Computed values

Within PET-OMat-S (machine-learned potential), Cr₃Ta₄ [P6/mmm] (ε_[0001] = +2.4%, uniaxial) is found to have an energy relative to the unstrained cell of 7.894 meV/atom and a uniaxial stress, positive in tension of 6.408 GPa.

Al₂GaN₃ [Immm] ((010) in-plane biaxial strain of +0.75%) was studied in DFT (r2SCAN), where its energy relative to the unstrained cell equals 1.251 meV/atom and its mean in-plane stress, positive in tension equals 3.228 GPa.

Within r²SCAN+rVV10, zircon-type lutetium vanadate [I4₁/amd] ((001) in-plane biaxial strain of +0.8%) is found to have an energy relative to the unstrained cell of 1.423 meV/atom and a mean in-plane stress, positive in tension of 2.223 GPa.

Within GFN1-xTB (tight binding), ordered Sn₀.₃Si₀.₇ [I4̄m2] (ε_[110] = +3%, uniaxial) is found to have an energy relative to the unstrained cell of 4.430 meV/atom and a uniaxial stress, positive in tension of 1.989 GPa.

Within SevenNet-l3i5+D3(BJ) (machine-learned potential), Bi₂Mg₂Sr [I4/mmm] ((001) in-plane biaxial strain of -1%) is found to have an energy relative to the unstrained cell of 1.031 meV/atom and a mean in-plane stress, positive in tension of -0.549 GPa.

Within DFT (r2SCAN), C₄Si₃Ti [Pmm2] ((001) in-plane biaxial strain of +0.5%) is found to have an energy relative to the unstrained cell of 0.604 meV/atom and a mean in-plane stress, positive in tension of 1.747 GPa.

pyrite-type N₂Si (ε_[110] = +1.5%, uniaxial) was studied in DFT-PBEsol, where its energy relative to the unstrained cell equals 3.944 meV/atom and its uniaxial stress, positive in tension equals 11.39 GPa.

BeHgS₃Zn [Imm2] ((100) in-plane biaxial strain of +1.5%) was studied in PET-OMAD-S (machine-learned potential), where its energy relative to the unstrained cell equals 3.600 meV/atom and its mean in-plane stress, positive in tension equals 2.015 GPa.